Calculated properties

At the r²SCAN+rVV10 level, Rb3Sc2US6 in C2/m, No. 12 shows a 4p-projected electron count per Rb site in the occupied bands of 6.0, a Rb 4p-band center vs. VBM (occupied states) of -12.51 eV, a 3d-projected electron count per Sc site in the occupied bands of 1.5, a 6d-projected electron count per U site in the occupied bands of 2.1, a 5f-projected electron count per U site in the occupied bands of 2.9 and a U 5f-band center vs. VBM (occupied states) of -0.30 eV.